## HgCd2Se2S (Cmc2_1)
r²SCAN + spin-orbit coupling results
remark: The undoped crystal's own electrons and holes change the coefficient by 10 μV/K or more up to 10¹⁸ per cm³ at 600 K and up to 10¹⁹ at 900 K, and the second set's often at heavier doping and lower temperature too. Those values, of which some even have their sign reversed, hang on the gap, and on giving electrons and holes the same relaxation time. r2SCAN usually makes a gap too narrow. HSE06 gives these bands a gap of 1.11 eV
intrinsic S at 600 K: -455 uV/K
intrinsic S at 900 K: -298 uV/K